DFT results

Crystal; Symmetry; Functional; Remark; Result
ZnInAlSeS3; P1; PET-OMAD-S (machine-learned potential); -; "conventional cell volume 160.1 Å³; number of atoms in the cell 7"
SrMnSO2; P4/mmm; PET-OMat-S (machine-learned potential); not the ground state; "unit cell volume 77.73 Å³; number of atoms in the cell 5"
LaFe; R-3m; GGA-PBEsol; -; cell volume V (hexagonal axes, 12 atoms) 286.1 Å³
Nb2WSe2S4; Cm; rev-vdW-DF2; -; cell volume V (Z = 2) 353.3 Å³
Mn2S3 (manganese(III) sulfide); P-31c; r²SCAN; -; "unit-cell volume 367.2 Å³; number of atoms in the cell 20"
LaPt2GeSi; P4/nmm; r²SCAN; -; cell volume V (Z = 2) 188.6 Å³
PtAu; Cmmm; PET-MAD-S 1.6 (machine-learned potential); -; "cell volume V 65.96 Å³; number of formula units Z 2; volume per atom 16.49 Å³"
HfMn; P-6m2; GGA-PBE; -; unit-cell volume (2 atoms) 35.80 Å³
Sr2MnRuO6; I4/m; HSE; -; "unit cell volume 238.6 Å³; number of formula units Z 2"
KFe2BiAs; I4mm; GGA-PBEsol; -; volume of the conventional unit cell (10 atoms) 213.3 Å³
Sn4As3Se; I4/mmm; r²SCAN; -; "unit cell volume 392.2 Å³; number of atoms in the cell 16"
Si4C3Ge; P3m1; rev-vdW-DF2; -; conventional cell volume (8 atoms) 106.9 Å³
TiZrW2N4; Amm2; r²SCAN; -; "unit-cell volume 167.9 Å³; number of formula units Z 2"
Zr4C3N; R-3m; LAK; -; "cell volume (hexagonal axes) 315.4 Å³; number of formula units Z 3"
Ba2Sc2O5; C2/m; MACE-MPA-0 (machine-learned potential); -; "conventional cell volume 309.0 Å³; number of formula units Z 2"
NaBBr4; Cmcm; PET-OMAD-S+D3(BJ) (machine-learned potential); -; "unit-cell volume 633.2 Å³; number of formula units Z 4; volume per atom 26.38 Å³"
MnNi4Be2Ga; P4/mmm; r²SCAN; -; "unit cell volume 164.6 Å³; number of formula units Z 2; volume per atom 10.29 Å³"
RuCo4NiIn2; R-3m; GGA-PBEsol; -; "cell volume (hexagonal axes) 312.5 Å³; number of formula units Z 3; volume per atom 13.02 Å³"
Sc3YB2N6; Cm; GGA-PBEsol; -; "volume of the unit cell (Z = 2) 346.9 Å³; volume per atom 14.45 Å³"
Ti3Ru4Cu; R-3m; GGA-PBEsol; -; "volume of the unit cell (hexagonal axes) 328.4 Å³; number of atoms in the cell 24"
BeHI; P21/c; r2SCAN+rVV10; -; "volume of the conventional unit cell 249.2 Å³; number of formula units Z 4"
LuTiGe; P4/nmm; MACE-MPA-0 (machine-learned potential); -; "unit cell volume 118.6 Å³; number of atoms in the cell 6; volume per atom 19.77 Å³"
HfZr3Mo4N4; I4mm; r²SCAN; -; cell volume V (24 atoms) 321.1 Å³
Zr3O2; R-3c; r²SCAN; -; "unit cell volume (hexagonal axes) 431.4 Å³; number of formula units Z 6"
ZrSnS2Se2; P3m1; PBE+D3(BJ); -; "unit-cell volume (Z = 1) 141.9 Å³; volume per atom 23.64 Å³"
V (vanadium); Fd-3m; OFR2; -; "unit cell volume 323.3 Å³; number of atoms in the cell 24"
MgCuAl4; C2/m; MACE-MPA-0 (machine-learned potential); -; "cell volume V 196.5 Å³; number of formula units Z 2"
B2 NiGa; Pm-3m; GGA-PBEsol; -; "unit cell volume 23.72 Å³; number of formula units Z 1"
CuSO4; P21/m; r2SCAN+U+rVV10; -; "cell volume V 145.8 Å³; number of atoms in the cell 12"
W4CrFePtCu; Pbcm; r²SCAN; -; cell volume V (Z = 8) 938.9 Å³
BaBeF4 (barium fluoroberyllate); Pnma; r²SCAN; -; unit-cell volume (24 atoms) 328.8 Å³
ordered Zr0.25Ti0.75N; Pm-3m; GGA-PBEsol; -; conventional cell volume (8 atoms) 80.27 Å³